We ran r²SCAN+rVV10 on AgIn3As2Se2 (space group P-4m2) and found that its thermal-conductivity-weighted median phonon mean free path at 300 K from r2SCAN BTE calculations is 12.1 nm and its four-phonon contribution to the total scattering rate of heat-carrying phonons at 300 K (BTE, r2SCAN) is 35.7 %.